Computed values

When TaV2Rh (space group Ama2, orthorhombic) is calculated with DFT-r2SCAN, the elastic tensor component C11 is 446 GPa, the elastic tensor component C12 is 129 GPa, the elastic tensor component C13 is 130 GPa, the elastic tensor component C22 is 366 GPa, the elastic tensor component C23 is 195 GPa and the elastic tensor component C33 is 368 GPa.
When CaAg2GeSe4 (space group I222, orthorhombic) is calculated with r2SCAN+rVV10, the elastic tensor component C11 is 95.5 GPa, the elastic tensor component C12 is 31.2 GPa, the elastic tensor component C13 is 44.1 GPa, the elastic tensor component C22 is 59.3 GPa, the elastic tensor component C23 is 29.1 GPa and the elastic tensor component C33 is 41.1 GPa.